As2Ba2Sn [Cmc21] by PBEsol → unit cell volume (Z = 4) 636.1 Å³, volume per atom 31.81 Å³
AuBiTb [P63mc] by r2SCAN → cell volume V (Z = 2) 162.2 Å³
SSeTe2Zn4 [Amm2] by LDA → unit cell volume 371.8 Å³, number of atoms in the cell 16
Ag2Ga2Sn [C2/m] by r2SCAN → conventional cell volume (Z = 2) 195.0 Å³